DFT results

BaIn [Pmma] / r2SCAN / small-sphere absorption in water over the 400–700 nm range: 18 μm²/μm³ / small-sphere absorption in water over the 700–1350 nm range: 6.8 μm²/μm³
triclinic BaCo₂F₈Mg [P-1, no. 2] / r2SCAN+U shifted to the HSE06 gap / static refractive index n(0): 1.49 / optical dielectric constant: 2.22 / optical constant n at 589 nm: 1.50 / birefringence Δn at long wavelengths: 0.036 / birefringence Δn at 589 nm: 0.038 / Abbe value: 72
trigonal Ge₂Ir₃Sc₃Si [P31m, no. 157] / rMS-RPBEl / N(E) within ~0.4 eV of EF: 0.324 states/eV per atom
monoclinic BiFeY₄ [C2/c, no. 15] / r2SCAN / calculated bandgap energy: 0.00 eV
pseudobrookite MgO₅Ti₂, (100) surface plane, MgO5Ti2 termination above MgO5Ti2, from the bulk band edges / r2SCAN / surface ionization potential (IP): 7.00 eV
tetragonal Ge₄Ir₃PtY₂ [P-4m2, no. 115] / r2SCAN / ⟨q_Bader⟩(Y): 1.82 e / ⟨q_Bader⟩(Ir): -1.30 e / ⟨q_Bader⟩(Pt): -0.89 e / ⟨q_Bader⟩(Ge): 0.29 e
hexagonal Ga₂NiZr₆ [P-62m, no. 189] / r2SCAN / site-resolved magnetic moment (Ni): 0.03 μB
trigonal Nb₃Zn₈Zr [P3m1, no. 156] / r2SCAN / G: 81.7 GPa / elastic modulus (E): 205 GPa / Poisson's ratio ν: 0.26 / ρ_calc: 8.13 g cm⁻³ / bulk modulus: 141 GPa / universal elastic anisotropy (AU): 0.03